First-principles data

Crystal, Symmetry, System, Functional, Remark, Result
MgF2, Pbcn, Cl on F's site, r2SCAN with HSE06 band edges, -, transition level above valence band (+2/+1) 0.59 eV; transition level below conduction band (+2/+1) 9.07 eV; transition level above valence band (+1/0) 2.06 eV; transition level below conduction band (+1/0) 7.60 eV
wurtz-stannite Li2CdSiS4, -, P atom occupying a Si lattice site, hybrid DFT (HSE06), -, transition level above valence band (+1/-1) 2.95 eV; transition level below conduction band (+1/-1) 0.92 eV
monoclinic HfO2, -, Ba atom occupying a Hf lattice site paired with a Sn atom occupying a Hf lattice site, DFT (r2SCAN), some electrons of Ba_Hf–Sn_Hf(-4) may be the host's own; the host may rearrange around Ba_Hf–Sn_Hf(-4), transition level above valence band (-2/-4) 4.20 eV
CuHg2AlSe4, No. 82, vacancy on the Al sublattice, r2SCAN+rVV10 with HSE06 band edges, further charges may be stable, transition level above valence band (0/-1) 0.15 eV; transition level below conduction band (0/-1) 0.72 eV; transition level above valence band (-1/-3) 0.57 eV; transition level below conduction band (-1/-3) 0.30 eV
ZnGa2S4, No. 111, Li atom occupying a Zn lattice site, hybrid DFT (HSE06), further charges may be stable, transition level above valence band (0/-1) 0.52 eV; transition level below conduction band (0/-1) 2.65 eV
CaCu2S2, No. 164, vacancy on the Cu sublattice, r2SCAN with HSE06 band edges, -, transition level above valence band (0/-1) 0.07 eV; transition level below conduction band (0/-1) 2.35 eV